First-principles data

1. Nb-V-Mo compound Nb2VMo (C2, no. 5): RPA@r2SCAN (remark: doubtful: it includes the strain energy of another functional's geometry) energy of mixing from V3Mo and Nb3Mo in the Immm structure 29.11 meV/atom